CdTlAs3O6 (R3)
functional: vdW-DF
cell volume (hexagonal axes, 33 atoms): 667.0 Å³